Calculated properties

According to r2SCAN+U+rVV10, monoclinic CrTiF5 (C2/c) has a volumetric mass density of 3.60 g/cm³.
According to r2SCAN, Li3Mn2Fe3O8 (P1) has an average volume per atom of 11.4 Å³ per atom.
At the r2SCAN level, orthorhombic Th2IrGe4 (Amm2) shows a volumetric mass density of 10.37 g/cm³, a cohesion energy of 5.66 eV atom⁻¹ and a total density of states (TDOS) at EF of 0.34 per eV per atom.
At the r2SCAN level, orthorhombic NaCaVO4 (Cmcm) shows a volumetric mass density of 3.05 g/cm³ and a cohesion energy of 5.59 eV atom⁻¹.
According to r2SCANh, trigonal AlGaNP (P3m1) has a calculated band gap of 0.00 eV.
According to a thermal average over PBEsol's bands (fitted to HSE06's, with spin-orbit coupling), trigonal LiRhSeS (P3m1) (carriers: holes) has a conductivity effective mass of holes from the HSE06 band structure of 0.706 m0.
According to PBE, antifluorite Be2B (Fm-3m) has a volumetric mass density of 2.01 g/cm³, a decomposition energy (negative if stable) of 56 meV atom⁻¹, a cohesion energy of 4.53 eV atom⁻¹ and a total density of states (TDOS) at EF of 0.25 per eV per atom. In the lab, it shows a density of 1.89 g/cm³ (cubic).
At the r2SCAN+rVV10 level, NdMnB2O8 (P-1) shows a volumetric mass density of 3.73 g/cm³ and a decomposition energy (negative if stable) of 144 meV atom⁻¹.
According to at 0 K, r2SCAN, chalcopyrite MgSiP2 has a maximum rij^S of 2.73 pm/V, a best-direction ratio of clamped n³r to the dielectric constant along the field of 5.81 pm/V and a maximum clamped electro-optic figure of merit n³r of 58.6 pm/V.
According to PBEsol, YScGaN3 (P3m1) has a static εr of 50.7.
According to PBE, cubic ordered Na0.5Li1.5O (Pn-3m) has a me* of 0.54 m0.
At the PBEsol level, tetragonal TiW2 (I4/mmm) shows a ρ(300 K) of 11.9 μΩ-cm.